{"compound": "BaPdO2", "space_group": "Cmcm", "method": "DFT (r2SCAN)", "unit cell volume [Å³]": 282.1, "number of atoms in the cell": 16, "volume per atom [Å³]": 17.63}
{"compound": "B5PBi2Sb2", "space_group": "Imm2", "method": "PET-OMAD-S (machine-learned potential)", "unit cell volume (20 atoms) [Å³]": 344.5, "volume per atom [Å³]": 17.22}
{"compound": "Cu3NiO5", "space_group": "P-1", "method": "r2SCAN+U", "unit cell volume [Å³]": 190.8, "number of atoms in the cell": 18}
{"compound": "Hg2Sn4TeSSe4", "space_group": "Cmmm", "method": "DFT (r2SCAN)", "unit cell volume [Å³]": 634.1, "number of atoms in the cell": 24}
{"compound": "BaUO4", "space_group": "I41/a", "method": "r2SCAN+rVV10", "unit cell volume [Å³]": 367.4, "number of formula units Z": 4}
{"compound": "SnF3", "space_group": "I4/mmm", "method": "DFT (r2SCAN)", "unit cell volume [Å³]": 235.7, "number of atoms in the cell": 16}
{"compound": "Hf2P", "space_group": "P-62m", "method": "DFT (PBEsol)", "unit cell volume [Å³]": 156.3, "number of formula units Z": 3, "volume per atom [Å³]": 17.36}
{"compound": "CsCuScTe3", "space_group": "Cmcm", "method": "optB86b-vdW", "unit cell volume (24 atoms) [Å³]": 760.6}
{"compound": "ScAgO2", "space_group": "P6_3/mmc", "method": "DFT (r2SCAN)", "unit cell volume [Å³]": 111.0, "number of atoms in the cell": 8}
{"compound": "Mg2ZnCdHf2O8", "space_group": "Imm2", "method": "DFT (r2SCAN)", "unit cell volume [Å³]": 342.6, "number of formula units Z": 2}
{"compound": "Sn4GeSiO8", "space_group": "P3m1", "method": "DFT (r2SCAN)", "unit cell volume [Å³]": 226.5, "number of formula units Z": 1, "volume per atom [Å³]": 16.18}
{"compound": "La6Ge2SeS3", "space_group": "C2/m", "method": "r2SCAN+rVV10", "unit cell volume [Å³]": 664.3, "number of formula units Z": 2}
{"compound": "SrCaVO4", "space_group": "C2", "method": "r2SCAN+U", "unit cell volume (28 atoms) [Å³]": 353.4, "volume per atom [Å³]": 12.62}
{"compound": "Sc4B3Bi", "space_group": "Cm", "method": "DFT (r2SCAN)", "unit cell volume [Å³]": 545.9, "number of atoms in the cell": 32}
{"compound": "PbReO3", "space_group": "R-3c", "method": "DFT (r2SCAN)", "unit cell volume (hexagonal axes, Z = 6) [Å³]": 382.2}
{"compound": "AlBN2", "space_group": "P-4m2", "method": "SCAN+rVV10", "unit cell volume [Å³]": 63.74, "number of formula units Z": 2, "volume per atom [Å³]": 7.968}